DFT results

PBEsol+DMFT predicts that V5Pt3 (space group P-4m2) has a maximum long-time d-shell magnetic moment in the paramagnetic phase of 0.459 Bohr magnetons, a largest instantaneous d-electron local moment of 1.938 Bohr magnetons and a quasiparticle mass enhancement factor m*/m_b of 1.410.

PBEsol+DMFT gives Al_Ni (next to 9 Ni and 3 Pd) in PdNi5 (space group P-62m) (1 out of 30) a maximum long-time d-shell magnetic moment in the paramagnetic phase of 0.401 Bohr magnetons and a largest instantaneous d-electron local moment of 1.045 Bohr magnetons.

PBEsol+DMFT predicts that Sc2Co2Zn (space group Immm) has a maximum long-time d-shell magnetic moment in the paramagnetic phase of 0.166 Bohr magnetons, a largest instantaneous d-electron local moment of 1.397 Bohr magnetons and a quasiparticle mass enhancement factor m*/m_b of 1.284.

PBEsol+DMFT gives In substituting for Ga in Heusler MnRu2Ga (space group Fm-3m) (1 in 8) (remark: not the ground state) a maximum long-time d-shell magnetic moment in the paramagnetic phase of 2.946 Bohr magnetons and a largest instantaneous d-electron local moment of 3.252 Bohr magnetons.